DFT results

Crystal & Symmetry & Functional & Lowest zone-centre optic mode frequency (negative when imaginary) [cm^-1] \\
\hline
ordered In₀.₅Al₀.₅As₀.₅Sb₀.₅ & #25 & MACE-MPA-0 (machine-learned potential) & 38.50 \\